Computed values

We ran r2SCAN meta-GGA on Ga3Ge2O14Sr3Ta (P321) and found that its constant-volume heat capacity at 50 K is 85 J/(mol K), its constant-volume heat capacity at 100 K is 205 J/(mol K), its constant-volume heat capacity at 200 K is 352 J/(mol K), its constant-volume heat capacity at 298 K is 435 J/(mol K), its constant-volume heat capacity at 600 K is 529 J/(mol K) and its constant-volume heat capacity at 1000 K is 557 J/(mol K).